Calculated properties

LiGaAl3As3Se2 (Imm2) by r2SCAN meta-GGA -> bulk modulus 57 GPa
hexagonal InPt (#191) by r2SCAN meta-GGA -> bulk modulus 139 GPa
monoclinic Ag₂SrGeS₃Se (#4) by PET-MAD-S 1.6 (machine-learned potential) -> bulk modulus 41 GPa
tetragonal Cu₂VZrGe₄ (#99) by r2SCAN meta-GGA -> bulk modulus 133 GPa
monoclinic WZn₂O₄ (#15) by PET-MAD-S 1.6 (machine-learned potential) -> bulk modulus 86 GPa
cubic GeSi₄Se₆ (#216) by r2SCAN meta-GGA -> bulk modulus 37 GPa
triclinic C₁₈H₂₈N₂O₂ (#2) by r2SCAN+rVV10 -> bulk modulus 12 GPa
cubic Rh₇Fe₉ (#221) by r2SCAN meta-GGA -> bulk modulus 210 GPa
rhombohedral MoMg₃O₆ (#146) by r2SCAN meta-GGA -> bulk modulus 150 GPa
EuHfS3 (Pnma) by r2SCAN meta-GGA -> bulk modulus 78 GPa
tetragonal RhMnGeO₆ (#102) by r2SCAN+U -> bulk modulus 252 GPa
BaMoO3 (P63/mmc) by r2SCAN meta-GGA -> bulk modulus 137 GPa